First-principles data

Within r2SCAN, non-crystalline Zr51La20Ta19Cu10 (remark: a learned potential made the glass; the alloy has partly unmixed) is found to have a Kubo–Greenwood electrical resistivity at 300 K of 146 μΩ-cm.